{"formula": "CdPtGeO5", "sg": "C2/c", "case": "Pt on Cd's site", "xc": "HSE06", "charge-state transition level (0/-) referenced to the VBM [eV]": 1.82, "charge-state transition level (0/-) under the CBM [eV]": 0.54}
{"formula": "AgAuO2", "sg": "P21/c", "case": "cadmium incorporated on the silver sublattice", "xc": "r2SCAN with HSE06 band edges", "remark": "further charges may be stable", "charge-state transition level (+/0) referenced to the VBM [eV]": 1.73, "charge-state transition level (+/0) under the CBM [eV]": 0.08}
{"formula": "Ca3InP3", "sg": "Pnma", "case": "lanthanum incorporated on the calcium sublattice, Wyckoff 4c, x = 0.07, y = 0.25, z = 0.1", "xc": "r2SCAN with HSE06 band edges", "charge-state transition level (+/0) referenced to the VBM [eV]": 1.66, "charge-state transition level (+/0) under the CBM [eV]": 0.02}
{"formula": "low-BaSi2O5", "case": "oxygen self-interstitial", "xc": "HSE06", "charge-state transition level (-/2-) referenced to the VBM [eV]": 3.27, "charge-state transition level (-/2-) under the CBM [eV]": 3.33}
{"formula": "Mg4ZrN4", "sg": "P-1", "case": "niobium incorporated on the zirconium sublattice", "xc": "r2SCAN with HSE06 band edges", "remark": "further charges may be stable; Its formation energy is below zero at every Fermi level, so either the crystal takes up this defect in bulk, or a competing phase that would limit it isn't listed", "charge-state transition level (+/0) referenced to the VBM [eV]": 2.38, "charge-state transition level (+/0) under the CBM [eV]": 0.03}
{"formula": "Ba2BN2F", "sg": "Pnma", "case": "Be on B's site", "xc": "DD-RSH-CAM", "charge-state transition level (0/-) referenced to the VBM [eV]": 1.85, "charge-state transition level (0/-) under the CBM [eV]": 2.98}
{"formula": "Zn2WO4", "sg": "C2/c", "case": "zinc on the tungsten site", "xc": "HSE06", "remark": "further charges may be stable", "charge-state transition level (0/2-) referenced to the VBM [eV]": 1.37, "charge-state transition level (0/2-) under the CBM [eV]": 0.50}
{"formula": "C7H6Cl2N4", "sg": "P21/c", "case": "Cl vacancy, site 4e at 0.21 0.54 0.84", "xc": "r2SCAN+rVV10 with HSE06 band edges", "charge-state transition level (+/0) referenced to the VBM [eV]": 0.85, "charge-state transition level (+/0) under the CBM [eV]": 2.79, "charge-state transition level (0/-) referenced to the VBM [eV]": 3.62, "charge-state transition level (0/-) under the CBM [eV]": 0.03}
{"formula": "Ge", "case": "substitutional boron complexed with substitutional sulfur", "xc": "HSE06", "charge-state transition level (+/0) referenced to the VBM [eV]": 0.41, "charge-state transition level (+/0) under the CBM [eV]": 0.34}
{"formula": "monoclinic HfO2", "sg": "P21/c", "case": "S on O's site next to interstitial Li", "xc": "r2SCAN", "remark": "some electrons of S_O–Li_i(0) may be the host's own; some electrons of S_O–Li_i(-1) may be the host's own; a level of S_O–Li_i may be missing", "charge-state transition level (0/-) referenced to the VBM [eV]": 4.49}
{"formula": "amorphous O0.6667Ge0.3333", "case": "bismuth incorporated on the germanium site, average over sites", "xc": "HSE06", "remark": "this method failed its lab check; a learned potential made the glass; often metastable", "charge-state transition level (-/2-) referenced to the VBM [eV]": 6.24, "charge-state transition level (-/2-) under the CBM [eV]": -0.98}
{"formula": "SrSi7N10", "sg": "Pc", "case": "Li on Sr's site", "xc": "DD-RSH-CAM", "remark": "further charges may be stable", "charge-state transition level (0/-) referenced to the VBM [eV]": 1.46, "charge-state transition level (0/-) under the CBM [eV]": 4.87}
{"formula": "InAs", "case": "strontium incorporated on the indium sublattice", "xc": "r2SCAN+rVV10 with HSE06 band edges", "charge-state transition level (0/-) referenced to the VBM [eV]": 0.38, "charge-state transition level (0/-) under the CBM [eV]": 0.05}
{"formula": "ZnWN2", "sg": "P63/mmc", "case": "zinc on the tungsten site", "xc": "r2SCAN with HSE06 band edges", "charge-state transition level (-/2-) referenced to the VBM [eV]": 0.10, "charge-state transition level (-/2-) under the CBM [eV]": 0.86}
{"formula": "Pb2ZrTiO6", "sg": "P4mm", "case": "Pb on Zr's site", "xc": "r2SCAN with HSE06 band edges", "charge-state transition level (0/2-) referenced to the VBM [eV]": 2.04, "charge-state transition level (0/2-) under the CBM [eV]": 1.43}
{"formula": "Ag2MgGeO4", "sg": "I-4", "case": "Mg on Ag's site, site 2a at 0 0 0", "xc": "HSE06", "remark": "further charges may be stable", "charge-state transition level (+/0) referenced to the VBM [eV]": 1.93, "charge-state transition level (+/0) under the CBM [eV]": 0.05}